Simulation summary

As2 Cu1 Fe1 Li2 (R3m, no. 160) was studied in r2SCAN, where its largest local moment equals 3.26 μ_B, its magnetic polarization J equals 0.00 T, its absolute spin polarisation at the Fermi level equals 0.00 % and its energy change from FM to the most stable non-FM ordering equals -202 meV per magnetic atom. magnesium(0001) (P63/mmc)/boron subarsenide (01-12) (R-3m) was studied in r2SCAN+rVV10, where its shortest nearest-neighbor distance across the interface equals 2.39 Å and its interfacial dipole energy equals -0.461 eV. Within r2SCAN+rVV10, C2H5LiO2 (Pbca, no. 61) is found to have an elastic stiffness constant C11 of 43.2 GPa, an elastic stiffness constant C12 of 19.6 GPa, an elastic stiffness constant C13 of 11.5 GPa, an elastic stiffness constant C22 of 30.8 GPa, an elastic stiffness constant C23 of 10.8 GPa and an elastic stiffness constant C33 of 27.1 GPa. a-Ge0.5Si0.5O1.22N0.52 on a 4H-SiC substrate was studied in r2SCAN with hybrid band edges (remark: a learned potential made the glass), where its valence-band offset (4H-SiC minus Ge0.5Si0.5O1.22N0.52) equals 1.322 eV. ordered Cd0.2Hg0.4Zn0.4Se (I-4m2, no. 119) ((001) in-plane biaxial strain of -2%) was studied in PBEsol, where its frequency of the lowest Γ-point optical mode (negative values denote imaginary frequencies) equals 20.46 cm^-1. Within r2SCAN, Au4 Ca3 P2 (C2/m, no. 12) is found to have an unscreened Drude plasma frequency ħω_p of 3.93 eV, a lowest bare plasma energy over all polarisations of 0.81 eV, a lowest plasmon energy of 12.70 eV, a solar absorptance αs (opaque) of 54 %, a fraction of daylight transmitted by a 10-nm-thick film of 24 % and a width of the hyperbolic frequency range of 0.88 eV. Within r2SCAN, Ti4CoGe (P4/mcc) is found to have a density of 5.73 g cm⁻³. Ga1 Ge1 Sr2 (Amm2, no. 38) (constrained to the Ca2GaGe lattice) was studied in r2SCAN (remark: doubtful), where its resistivity ρ at 300 K equals 87 μΩ·cm. Sc2CuSi3 (Fmmm) was studied in r2SCAN, where its interband ε2 averaged over 800–2500 nm equals 22. Al1 Ga1 Sr1 Te4 (P4/nbm, no. 125) was studied in r2SCAN+rVV10, where its mean onsite force constant of the strontium atoms equals 44 N/m, its mean onsite force constant of the gallium atoms equals 128 N/m, its mean onsite force constant of the aluminum atoms equals 131 N/m and its mean onsite force constant of the tellurium atoms equals 97 N/m. Within HSE06, N1 O1 P1 (P32, no. 145) is found to have a calculated band gap of 7.2 eV. Within r2SCAN+U, Cl6 Pu1 U1 (R-3, no. 148) is found to have a U atomic magnetic moment μ(U) of 2.68 μ_B and a Pu atomic magnetic moment μ(Pu) of 4.76 μ_B. Au1 Cu1 K2 Se2 (C2/m, no. 12) was studied in PBEsol, where its frequency of the lowest Γ-point optical mode (negative values denote imaginary frequencies) equals 22.95 cm^-1, its average high-frequency dielectric constant equals 5.543 and its static refractive index n(0) averaged over directions equals 2.354. Ag1 F6 K2 Na1 (Fm-3m, no. 225) was studied in r2SCAN, where its E_above_hull equals 0.0 meV per atom, its cohesive energy of the solid equals 3.44 eV per atom and its density equals 3.50 g cm⁻³. Within r2SCAN, a single Fe ↔ Si site swap in diiron silicide (P-3m1, no. 164) (charge: 0) is found to have a site-exchange energy for two neighboring atoms of 0.74 eV. trirutile-type lithium hexafluorogermanate was studied in HSE06, where its calculated minimum direct band gap equals 8.80 eV, its calculated band gap with SOC equals 8.80 eV, its density equals 3.57 g cm⁻³ and its ΔE vs. competing phases equals -54 meV per atom. Within r2SCAN+rVV10, selenium(10-10) (P3121)/CuBS2(103) (I-42d) is found to have a work of separation W_sep of 0.513 J m⁻², a shortest nearest-neighbor distance across the interface of 2.34 Å and an interfacial dipole energy of -0.604 eV. F1 Mn5 O9 (P1, no. 1) was studied in r2SCAN+U+rVV10, where its exfoliation energy (E_exf) equals 21.4 meV/Å², its E_exf per atom equals 52 meV per atom, its work function difference ΔΦ between the two faces of the monolayer equals 0.13 eV and its monolayer total magnetic moment equals 16 μB per formula unit. Within r2SCAN, the (Hf_Si + P_Si) complex in beta-silicon nitride (P63/m, no. 176) is found to have an association energy ((Hf_Si-P_Si)^• formed from Hf_Si^× + P_Si^•, positive = bound) of 0.25 eV and an association energy ((Hf_Si-P_Si)′ formed from Hf_Si^× + P_Si′, positive = bound) of 0.81 eV. Pt3AuBe2 (P4/mmm) was studied in r2SCAN, where its average partial charge on platinum by Bader partitioning equals -1.09 e, its average partial charge on gold by Bader partitioning equals -0.02 e and its average partial charge on beryllium by Bader partitioning equals 1.64 e. Within r2SCAN, Mn1 Nb4 Si1 (P4/mcc, no. 124) is found to have an elastic stiffness constant C11 of 275 GPa, an elastic stiffness constant C12 of 152 GPa, an elastic stiffness constant C13 of 113 GPa, an elastic stiffness constant C33 of 301 GPa, an elastic stiffness constant C44 of 103 GPa and an elastic stiffness constant C66 of 94.9 GPa. Np1 O8 Pb1 Sc2 (Cmmm, no. 65) was studied in r2SCAN, where its average partial charge on lead by Bader partitioning equals 2.19 e, its average partial charge on scandium by Bader partitioning equals 2.15 e, its average partial charge on neptunium by Bader partitioning equals 2.85 e and its average partial charge on oxygen by Bader partitioning equals -1.17 e. Li1 Na1 S1 (P4/nmm, no. 129) was studied in PBEsol on HSE06 bands + spin-orbit coupling, where its electron mobility (directional average, 300 K) equals 76.19 cm2/V·s, its electron mobility perpendicular to the c axis at 300 K equals 72.87 cm2/V·s and its μe,∥c (300 K) equals 82.84 cm2/V·s. Within r2SCAN, Br1 Dy1 O4 W1 (P-1, no. 2) is found to have a static εr of 9.